Mg2CuAl (P4mm); r2SCAN; quadrupole coupling size (Al): 0.580 MHz; highest NQR line (Al): 0.174 MHz
SrPdPtGa2 (P4/nmm); r2SCAN; quadrupole coupling size (Pd): 51.8 MHz; highest NQR line (Pd): 15.6 MHz
RbK2VF5 (Immm); r2SCAN+U; quadrupole coupling size (K): 3.17 MHz; highest NQR line (K): 1.60 MHz; field gradient Vzz (V): -0.25 ×10²¹ V/m²; field gradient's asymmetry (V): 0.12; quadrupole coupling size (V): 0.312 MHz; highest NQR line (V): 0.067 MHz
La6NiRu2 (C2/m); r2SCAN; quadrupole coupling size (Ru): 49.4 MHz; highest NQR line (Ru): 14.2 MHz
Y10Ge3Bi3 (P-62m); r2SCAN; quadrupole coupling size (Bi): 222 MHz; highest NQR line (Bi): 36.8 MHz
SrScPd (P4/nmm); r2SCAN; quadrupole coupling size (Sc): 9.34 MHz; highest NQR line (Sc): 2.00 MHz; field gradient Vzz (Pd): -8.24 ×10²¹ V/m²; field gradient's asymmetry (Pd): 0.00; quadrupole coupling size (Pd): 131 MHz; highest NQR line (Pd): 39.4 MHz
Zr3NiIr2Ga2Al (Amm2); r2SCAN; quadrupole coupling size (Ga): 11.9 MHz; highest NQR line (Ga): 6.78 MHz; field gradient Vzz (Al): -0.84 ×10²¹ V/m²; field gradient's asymmetry (Al): 0.93; quadrupole coupling size (Al): 2.99 MHz; highest NQR line (Al): 0.798 MHz
HfV2Fe9 (R-3m); r2SCAN; quadrupole coupling size (V): 1.47 MHz; highest NQR line (V): 0.314 MHz
CaTiMo(PO4)3 (R3c); r2SCAN+U; quadrupole coupling size (Ti): 2.30 MHz; highest NQR line (Ti): 0.492 MHz; field gradient Vzz (Mo): 2.27 ×10²¹ V/m²; field gradient's asymmetry (Mo): 0.00; quadrupole coupling size (Mo): 1.21 MHz; highest NQR line (Mo): 0.363 MHz
Zr2TaZn6 (P6/mmm); r2SCAN; quadrupole coupling size (Ta): 2933 MHz; highest NQR line (Ta): 629 MHz; field gradient Vzz (Zn): 4.72 ×10²¹ V/m²; field gradient's asymmetry (Zn): 0.09; quadrupole coupling size (Zn): 13.9 MHz; highest NQR line (Zn): 4.17 MHz
Nb2Pt9Cu (P4/mmm); r2SCAN; quadrupole coupling size (Cu): 12.9 MHz; highest NQR line (Cu): 6.44 MHz
SrCaPd2In4 (Amm2); r2SCAN; quadrupole coupling size (Ca): 2.60 MHz; highest NQR line (Ca): 0.519 MHz
Tl6MgI2Br6 (Fm-3m); r2SCAN+rVV10; quadrupole coupling size (Br): 34.2 MHz; highest NQR line (Br): 17.1 MHz
Ti4ZnGa3 (Fmmm); r2SCAN; quadrupole coupling size (Zn): 14.8 MHz; highest NQR line (Zn): 4.44 MHz
Cs3Sr2CaCl9 (P-3m1); r2SCAN+rVV10; quadrupole coupling size (Ca): 0.088 MHz; highest NQR line (Ca): 0.019 MHz
Mg2In (Immm); r2SCAN; quadrupole coupling size (In): 129 MHz; highest NQR line (In): 21.3 MHz
CaIn(BO3)2 (R-3); r2SCAN; quadrupole coupling size (In): 30.8 MHz; highest NQR line (In): 5.13 MHz; field gradient Vzz (B): 2.74 ×10²¹ V/m²; field gradient's asymmetry (B): 0.00; quadrupole coupling size (B): 2.69 MHz; highest NQR line (B): 1.35 MHz
Cs3K2AuBi2 (R-3m); r2SCAN+rVV10; quadrupole coupling size (Bi): 364 MHz; highest NQR line (Bi): 60.7 MHz
GdYCu2O2S2 (P4mm); r2SCAN; quadrupole coupling size (O): 0.738 MHz; highest NQR line (O): 0.220 MHz
SrCuCrTe3 (Cmcm); r2SCAN+rVV10; quadrupole coupling size (Cu): 4.37 MHz; highest NQR line (Cu): 2.24 MHz; field gradient Vzz (Cr): 0.77 ×10²¹ V/m²; field gradient's asymmetry (Cr): 0.17; quadrupole coupling size (Cr): 2.78 MHz; highest NQR line (Cr): 1.40 MHz
Ru(CO)6(BF4)2 (I4/m); r2SCAN+rVV10; quadrupole coupling size (B): 0.0086 MHz; highest NQR line (B): 0.0043 MHz; field gradient Vzz (F): 14.3 ×10²¹ V/m²; field gradient's asymmetry (F): 0.03
Ti2CrNiRh2Al2 (P-4m2); r2SCAN; quadrupole coupling size (Cr): 1.36 MHz; highest NQR line (Cr): 0.681 MHz; field gradient Vzz (Ni): -0.81 ×10²¹ V/m²; field gradient's asymmetry (Ni): 0.00; quadrupole coupling size (Ni): 3.16 MHz; highest NQR line (Ni): 1.58 MHz
AlTiW2O8 (P-1); r2SCAN+U; quadrupole coupling size (Ti): 13.2 MHz; highest NQR line (Ti): 2.65 MHz
AgTeS2O8 (C2/m); r2SCAN+rVV10; quadrupole coupling size (S): 7.66 MHz; highest NQR line (S): 3.98 MHz